Crystal, Space group, Case, Functional, Remark, Result, expt.
CsAuN₁₂, C2/c, -, r²SCAN, -, mean Bader charge (Cs) 0.92 e; mean Bader charge (Au) 1.00 e; mean Bader charge (N) -0.16 e, -
CaLaRu2Ge2, P4mm, -, r²SCAN, -, quadrupole coupling size (La) 20.8 MHz; highest NQR line (La) 4.46 MHz; field gradient Vzz (Ru) 5.39 ×10²¹ V/m²; field gradient's asymmetry (Ru) 0.50; quadrupole coupling size (Ru) 59.9 MHz; highest NQR line (Ru) 17.2 MHz, -
Ni₂LaCa₂, C2/c, -, r²SCAN, -, bulk modulus 33 GPa, -
NaCl-type CdTe, -, -, PBEsol + SOC, -, phonon energy below which half of the resistivity at 77 K lies 5.5 meV, -
Li2SnGeS4, Cm, "-1.5% biaxial strain in the (100) plane, other dimensions held", DFT-LDA, doubtful, hole mass (harmonic mean over directions) 0.597 m_e, -
BaZn₃V₂O₁₀H₂, R3̄m, "substitutional Mn impurity at the Zn site, in the growth limit that most favours this defect", r2SCAN with HSE06 band edges, "further charges may be stable; By its imaginary polar vibration the perfect crystal would distort at 0 K, and these numbers are for the undistorted form", formation energy with Fermi level at valence band top (charge +2) -4.40 eV; formation energy with Fermi level at valence band top (charge +1) -2.52 eV; formation energy with Fermi level at valence band top (charge -1) 4.98 eV, -
Sn₂Mg₄Ba, P4₂/mnm, -, r²SCAN, -, elastic constant (C11) 68.0 GPa; elastic constant (C12) 28.4 GPa; elastic constant (C13) 20.9 GPa; elastic constant (C33) 90.3 GPa; elastic constant (C44) 25.0 GPa; elastic constant (C66) 19.2 GPa, -
ceria (CeO₂), Fm3̄m, -, r²SCAN, -, bulk modulus 192 GPa, bulk modulus = 230 GPa (fluorite)